First-principles data

formula & symmetry & method & result \\
\hline
Ba$_3$PtAs$_4$ & Immm, orthorhombic & r²SCAN+rVV10 & E_above_hull 69 meV/atom; cohesion energy 4.22 eV/atom; DOS at the Fermi level 0.23 per eV per atom; band value of the electronic specific heat coefficient 4.32 mJ/(mol K²); D$_{calc}$ 6.30 g/cm3; heat of formation with spin-orbit effects included -1.085 eV/atom \\
Ba$_2$Au$_4$SnBi$_3$ & P-4m2, tetragonal & r²SCAN+rVV10 & E_above_hull 26 meV/atom; cohesion energy 3.65 eV/atom; DOS at the Fermi level 0.31 per eV per atom; band value of the electronic specific heat coefficient 7.2 mJ/(mol K²); D$_{calc}$ 10.76 g/cm3; heat of formation with spin-orbit effects included -0.553 eV/atom \\
AuZn2Ga & P21/m & r2SCAN & E_above_hull 80 meV/atom; cohesion energy 2.40 eV/atom; DOS at the Fermi level 0.25 per eV per atom; band value of the electronic specific heat coefficient 2.32 mJ/(mol K²); D$_{calc}$ 9.93 g/cm3; heat of formation with spin-orbit effects included -0.107 eV/atom \\
ordered Hf$_{0.5}$Zr$_{0.5}$Zn & P4/mmm, tetragonal & r2SCAN & E_above_hull 15 meV/atom; cohesion energy 4.03 eV/atom; DOS at the Fermi level 0.18 per eV per atom; band value of the electronic specific heat coefficient 0.84 mJ/(mol K²); D$_{calc}$ 9.24 g/cm3; heat of formation with spin-orbit effects included -0.283 eV/atom \\
Mg$_5$Ga$_{12}$Al$_2$ & C2/m, monoclinic & r2SCAN & E_above_hull 107 meV/atom; cohesion energy 2.64 eV/atom; DOS at the Fermi level 0.29 per eV per atom; band value of the electronic specific heat coefficient 13.1 mJ/(mol K²); D$_{calc}$ 4.75 g/cm3 \\
HfTi$_5$ & Immm, orthorhombic & r2SCAN & E_above_hull 6 meV/atom; cohesion energy 4.97 eV/atom; DOS at the Fermi level 0.64 per eV per atom; band value of the electronic specific heat coefficient 9.06 mJ/(mol K²); D$_{calc}$ 6.35 g/cm3; heat of formation with spin-orbit effects included -0.006 eV/atom \\
Mg$_2$Au$_5$Zn & Pbam, orthorhombic & r2SCAN & E_above_hull 5 meV/atom; cohesion energy 3.16 eV/atom; DOS at the Fermi level 0.26 per eV per atom; band value of the electronic specific heat coefficient 4.88 mJ/(mol K²); D$_{calc}$ 13.48 g/cm3; heat of formation with spin-orbit effects included -0.422 eV/atom \\
ScZrRuCu & P4mm, tetragonal & r2SCAN & E_above_hull 48 meV/atom; cohesion energy 5.42 eV/atom; DOS at the Fermi level 0.68 per eV per atom; band value of the electronic specific heat coefficient 6.40 mJ/(mol K²); D$_{calc}$ 7.30 g/cm3 \\
Sc$_2$Pd$_3$Sn$_2$ & R3m, rhombohedral & r2SCAN & E_above_hull 0.0 meV/atom; cohesion energy 4.72 eV/atom; DOS at the Fermi level 0.67 per eV per atom; band value of the electronic specific heat coefficient 11.06 mJ/(mol K²); D$_{calc}$ 8.00 g/cm3; heat of formation with spin-orbit effects included -0.881 eV/atom \\
Ca$_2$MgGa$_7$ & P-4m2, tetragonal & r2SCAN & E_above_hull 4 meV/atom; cohesion energy 3.00 eV/atom; DOS at the Fermi level 0.21 per eV per atom; band value of the electronic specific heat coefficient 4.9 mJ/(mol K²); D$_{calc}$ 4.87 g/cm3 \\
Ti$_2$TaZn$_6$ & P6/mmm, hexagonal & r2SCAN & E_above_hull 87 meV/atom; cohesion energy 3.07 eV/atom; DOS at the Fermi level 0.55 per eV per atom; band value of the electronic specific heat coefficient 11.61 mJ/(mol K²); D$_{calc}$ 8.25 g/cm3; heat of formation with spin-orbit effects included -0.161 eV/atom \\
Ti3Mn2Cu & P4/mmm & r2SCAN & E_above_hull 21 meV/atom; cohesion energy 4.18 eV/atom; DOS at the Fermi level 0.97 per eV per atom; band value of the electronic specific heat coefficient 13.80 mJ/(mol K²); D$_{calc}$ 6.08 g/cm3 \\
YZr$_2$ & Cmcm, orthorhombic & r2SCAN & E_above_hull 74 meV/atom; cohesion energy 5.09 eV/atom; DOS at the Fermi level 0.87 per eV per atom; band value of the electronic specific heat coefficient 6.15 mJ/(mol K²); D$_{calc}$ 5.73 g/cm3 \\
SrSbS$_3$ & Pnma, orthorhombic & r2SCAN & E_above_hull 68 meV/atom; cohesion energy 3.76 eV/atom; DOS at the Fermi level 0.25 per eV per atom; band value of the electronic specific heat coefficient 2.95 mJ/(mol K²); D$_{calc}$ 4.35 g/cm3; heat of formation with spin-orbit effects included -1.112 eV/atom \\
Ni$_8$In$_2$Sb & C2/m, monoclinic & r2SCAN & E_above_hull 103 meV/atom; cohesion energy 4.08 eV/atom; DOS at the Fermi level 0.82 per eV per atom; band value of the electronic specific heat coefficient 21.2 mJ/(mol K²); D$_{calc}$ 9.62 g/cm3; heat of formation with spin-orbit effects included -0.031 eV/atom \\
Ca2AgSi & Fm-3m & r2SCAN & E_above_hull 77 meV/atom; cohesion energy 3.31 eV/atom; DOS at the Fermi level 0.49 per eV per atom; band value of the electronic specific heat coefficient 4.64 mJ/(mol K²); D$_{calc}$ 3.79 g/cm3 \\
Ti$_5$Ir$_6$In & Cmmm, orthorhombic & r2SCAN & E_above_hull 37 meV/atom; cohesion energy 6.56 eV/atom; DOS at the Fermi level 0.57 per eV per atom; band value of the electronic specific heat coefficient 16.1 mJ/(mol K²); D$_{calc}$ 13.73 g/cm3; heat of formation with spin-orbit effects included -0.830 eV/atom \\
Cs$_6$VP$_4$ & P6$_3$mc, hexagonal & r²SCAN+rVV10 & E_above_hull 15 meV/atom; cohesion energy 2.70 eV/atom; DOS at the Fermi level 0.58 per eV per atom; band value of the electronic specific heat coefficient 15.0 mJ/(mol K²); D$_{calc}$ 3.83 g/cm3 \\
Ge$_3$AsTe$_6$ & P2$_1$/m, monoclinic & r²SCAN+rVV10 & E_above_hull 81 meV/atom; cohesion energy 2.99 eV/atom; DOS at the Fermi level 0.29 per eV per atom; band value of the electronic specific heat coefficient 6.8 mJ/(mol K²); D$_{calc}$ 6.09 g/cm3; heat of formation with spin-orbit effects included 0.038 eV/atom \\
TiFe$_2$Pt & P4/mmm, tetragonal & r2SCAN & E_above_hull 80 meV/atom; cohesion energy 5.35 eV/atom; DOS at the Fermi level 0.66 per eV per atom; band value of the electronic specific heat coefficient 6.28 mJ/(mol K²); D$_{calc}$ 10.86 g/cm3; heat of formation with spin-orbit effects included -0.421 eV/atom \\
SrIr$_2$Zn$_2$ & I4/mmm, tetragonal & r2SCAN & E_above_hull 67 meV/atom; cohesion energy 4.11 eV/atom; DOS at the Fermi level 0.22 per eV per atom; band value of the electronic specific heat coefficient 2.55 mJ/(mol K²); D$_{calc}$ 10.47 g/cm3; heat of formation with spin-orbit effects included -0.300 eV/atom \\
CaMgAg & P-62m, hexagonal & r2SCAN & E_above_hull 9 meV/atom; cohesion energy 2.48 eV/atom; DOS at the Fermi level 0.52 per eV per atom; band value of the electronic specific heat coefficient 3.69 mJ/(mol K²); D$_{calc}$ 3.83 g/cm3 \\
Y2MnGa3 & P63/mmc & r2SCAN & E_above_hull 64 meV/atom; cohesion energy 3.91 eV/atom; DOS at the Fermi level 0.57 per eV per atom; band value of the electronic specific heat coefficient 7.98 mJ/(mol K²); D$_{calc}$ 6.30 g/cm3 \\
Y$_2$Ni$_3$AuSi$_4$ & P-4m2, tetragonal & r2SCAN & E_above_hull 5 meV/atom; cohesion energy 5.24 eV/atom; DOS at the Fermi level 0.36 per eV per atom; band value of the electronic specific heat coefficient 8.5 mJ/(mol K²); D$_{calc}$ 7.12 g/cm3; heat of formation with spin-orbit effects included -0.818 eV/atom \\
Sr$_4$SbP$_2$ & I-42d, tetragonal & r²SCAN+rVV10 & E_above_hull 84 meV/atom; cohesion energy 3.73 eV/atom; DOS at the Fermi level 0.85 per eV per atom; band value of the electronic specific heat coefficient 14.00 mJ/(mol K²); D$_{calc}$ 4.17 g/cm3; heat of formation with spin-orbit effects included -1.206 eV/atom \\
ThZn4 & I4/mmm & r2SCAN & E_above_hull 0.0 meV/atom; cohesion energy 2.70 eV/atom; DOS at the Fermi level 0.43 per eV per atom; band value of the electronic specific heat coefficient 5.00 mJ/(mol K²); D$_{calc}$ 8.87 g/cm3; heat of formation with spin-orbit effects included -0.339 eV/atom \\
AgAu$_5$Si & P4/mmm, tetragonal & r2SCAN & E_above_hull 6 meV/atom; cohesion energy 3.56 eV/atom; DOS at the Fermi level 0.29 per eV per atom; band value of the electronic specific heat coefficient 4.76 mJ/(mol K²); D$_{calc}$ 15.14 g/cm3; heat of formation with spin-orbit effects included -0.041 eV/atom \\